DFT results

non-crystalline Ni₅₂Si₂₉Nb₁₉ was studied in r²SCAN (remark: a learned potential made the glass; this method failed its lab check), where its thermal conductivity κ at 600 K equals 8.59 W/(m K). Ni₄₈B₂₉P₂₃ glass was studied in r²SCAN (remark: a learned potential made the glass; this method failed its lab check), where its thermal conductivity κ at 100 K equals 1.59 W/(m K), its thermal conductivity κ at 150 K equals 2.28 W/(m K), its thermal conductivity κ at 200 K equals 2.94 W/(m K), its thermal conductivity κ at 250 K equals 3.57 W/(m K), its thermal conductivity κ at 400 K equals 5.41 W/(m K) and its thermal conductivity κ at 500 K equals 6.63 W/(m K). Within r²SCAN, non-crystalline Mo₆₅Ni₃₅ (remark: a learned potential made the glass; this method failed its lab check) is found to have a thermal conductivity κ at 100 K of 2.77 W/(m K), a thermal conductivity κ at 150 K of 3.97 W/(m K), a thermal conductivity κ at 200 K of 5.11 W/(m K), a thermal conductivity κ at 250 K of 6.22 W/(m K), a thermal conductivity κ at 400 K of 9.52 W/(m K) and a thermal conductivity κ at 500 K of 11.7 W/(m K). Within r²SCAN, non-crystalline Al₇₅W₂₅ (remark: a learned potential made the glass; some cells are partly ordered; this method failed its lab check) is found to have a thermal conductivity κ at 600 K of 6.18 W/(m K). Within r²SCAN, non-crystalline Zr₅₃Cu₂₀Ni₁₆Ta₁₁ (remark: a learned potential made the glass; this method failed its lab check) is found to have a thermal conductivity κ at 600 K of 9.95 W/(m K).